Task: estimate the r2SCAN result for the Hf-Rh-Sn compound Hf₂Rh₃Sn₂ (R3m).
Answer: Hf–Rh nearest-neighbor distance 2.71 Å and Rh–Sn nearest-neighbor distance 2.72 Å

Task: estimate the SevenNet-0 (machine-learned potential) result for barium strontium scandium oxide (BaSrSc₄O₈) (F4̄3m).
Answer: ΔH_f -3.28 eV atom⁻¹

Task: estimate the r2SCAN result for Ag₄GeP₁₀ (R3m) (at T = 300 K).
Answer: phonon frequency below which 50% of the heat is carried 34 cm^-1 and phonon frequency below which 90% of the heat is carried 127 cm^-1

Q: What does r2SCAN+rVV10 give for Rb2ZnTe2 (Ibam)?
A: The Rb-site V_zz is 1.92 ×10²¹ V/m², the EFG asymmetry (Rb) is 0.99, the magnitude of the Rb quadrupole coupling constant is 6.19 MHz, the highest-frequency Rb NQR line is 3.57 MHz, the Zn-site V_zz is 0.68 ×10²¹ V/m² and the EFG asymmetry (Zn) is 0.70.